Li3PaS4 (P2/c) by r2SCAN+rVV10 → volume of the unit cell (16 atoms) 305.3 Å³
AgIn8 (I4/mmm) by r²SCAN → unit-cell volume 448.2 Å³, number of atoms in the cell 18
Pt3Al3Si4 (Im-3m) by PBE → unit-cell volume 640.8 Å³, number of formula units Z 4, volume per atom 16.02 Å³
AmSn(PO4)2 (C2/m) by r²SCAN → cell volume 323.3 Å³, number of formula units Z 2, volume per atom 13.47 Å³
NaCdCO3F (P-6m2) by SevenNet-0+D3(BJ) (machine-learned potential) → unit cell volume (Z = 1) 93.53 Å³, volume per atom 13.36 Å³
Ba6Sb2AsTe (P21/c) by r2SCAN+rVV10 → cell volume V (Z = 2) 900.6 Å³
Y2Ni2I (P-3m1) by r2SCAN+rVV10 → unit cell volume (10 atoms) 246.7 Å³
L12 VRh3 by r²SCAN → cell volume (Z = 1) 53.74 Å³
Sr2TiMnO6 (P4/mmm) by PBEsol (remark: not the ground state) → unit-cell volume (10 atoms) 113.1 Å³, volume per atom 11.31 Å³
EuH2 (Pnma) by MACE-MPA-0+D3(BJ) (machine-learned potential) → cell volume 154.6 Å³, number of atoms in the cell 12, volume per atom 12.88 Å³
MgFe7V4O16 (P2/m) by r²SCAN → conventional cell volume 292.9 Å³, number of atoms in the cell 28
MgHfOs2 (Fm-3m) by r²SCAN → cell volume (Z = 4) 256.2 Å³